According to PBEsol, 2H-SiGe has a cell volume (4 atoms) of 84.83 Å³.
According to r²SCAN, LaAgAl3 (I4mm) has a volume of the conventional unit cell of 210.8 Å³ and a number of formula units Z of 2.